Calculated properties

Fe3Mn (space group P2/m) by BEEF-vdW → volume of the unit cell (4 atoms) 45.46 Å³
MgAg2SiTeSe3 (space group P1) by DFT-r2SCAN → volume of the unit cell 212.0 Å³, number of formula units Z 1
Li2TiVO4 (space group Imma) by r2SCAN+U → volume of the unit cell 290.6 Å³, number of atoms in the cell 32
Ba3Ta2O3S4 (space group P6_3) by DFT-PBEsol → volume of the unit cell 539.1 Å³, number of atoms in the cell 24
NbMoSi2 (space group P3m1) by DFT-PBEsol → volume of the unit cell 121.7 Å³, number of formula units Z 2
Ni2PdSb4 (space group C2/m) by PET-OMat-S (machine-learned potential) → volume of the unit cell 281.5 Å³, number of formula units Z 2
RbPb2F5 (space group Immm) by DFT-HSE06 → volume of the unit cell 309.0 Å³, number of atoms in the cell 16, volume per atom 19.31 Å³
La4SbS7 (space group P-4m2) by HISS → volume of the unit cell (Z = 1) 281.8 Å³
Cu3IrCd8 (space group Pm-3m) by optB88-vdW → volume of the unit cell (Z = 1) 243.7 Å³
Th3CoSi2 (space group Pnma) by DFT-r2SCAN → volume of the unit cell (24 atoms) 563.5 Å³
hexagonal close-packed Mg by DFT-PBEsol → volume of the unit cell (2 atoms) 44.98 Å³, volume per atom 22.49 Å³
cubic CuCr2O4 by PET-OMat-S (machine-learned potential) → volume of the unit cell (56 atoms) 603.8 Å³
LiZrPb (space group P63/mmc) by DFT-r2SCAN → volume of the unit cell 121.6 Å³, number of formula units Z 2
Bi3O3(OH)S (space group C2/m) by r2SCAN+rVV10 → volume of the unit cell (36 atoms) 551.9 Å³, volume per atom 15.33 Å³
LiLaSiS4 (space group I-4) by r2SCAN+rVV10 → volume of the unit cell (Z = 2) 302.4 Å³
NaCo4Sb12 (space group Im-3) by PET-OMat-S (machine-learned potential) → volume of the unit cell 771.6 Å³, number of atoms in the cell 34, volume per atom 22.69 Å³
ZrRu6P4 (space group P-6m2) by DFT-r2SCAN → volume of the unit cell (Z = 1) 150.3 Å³
SnGe7Si2 (space group R3m) by PET-OMat-S (machine-learned potential) → volume of the unit cell (hexagonal axes, 30 atoms) 728.0 Å³
Rb2HfO2(OH)2 (space group C2/m) by DFT-r2SCAN → volume of the unit cell 260.1 Å³, number of atoms in the cell 18
GeWO5 (space group P2/c) by r2SCAN+U+rVV10 → volume of the unit cell 335.2 Å³, number of atoms in the cell 28, volume per atom 11.97 Å³
HfTiPd6Zn4 (space group I4/mmm) by DFT-r2SCAN → volume of the unit cell (24 atoms) 355.2 Å³
CoPd3Pt3 (space group R3m) by SevenNet-0 (machine-learned potential) → volume of the unit cell (hexagonal axes) 314.7 Å³, number of atoms in the cell 21
MnPt2Pd6 (space group C2/m) by DFT-r2SCAN (remark: not the ground state) → volume of the unit cell 269.1 Å³, number of formula units Z 2
BiNbO4 (space group P-1) by DFT-r2SCAN → volume of the unit cell 330.0 Å³, number of atoms in the cell 24
SnGe2SeTe2 (space group P3m1) by DFT (LDA) → volume of the unit cell 154.3 Å³, number of atoms in the cell 6
Li3TaO4 (space group C2/m) by DFT-r2SCAN → volume of the unit cell 294.1 Å³, number of formula units Z 4
Ta4NbFe (space group C2/m) by DFT-PBEsol → volume of the unit cell 195.5 Å³, number of formula units Z 2, volume per atom 16.29 Å³
In2AsP (space group Imm2) by DFT-PBEsol → volume of the unit cell 684.4 Å³, number of formula units Z 8
Sr4PN3 (space group Cm) by DFT-r2SCAN → volume of the unit cell (16 atoms) 397.4 Å³
LaRhO3 (space group Pnma) by DFT-r2SCAN → volume of the unit cell 250.8 Å³, number of formula units Z 4
Pb4SeTe2S (space group Cmmm) by DFT-PBEsol → volume of the unit cell (16 atoms) 485.0 Å³
PtAl3 (space group Pnma) by DFT-r2SCAN → volume of the unit cell 260.5 Å³, number of formula units Z 4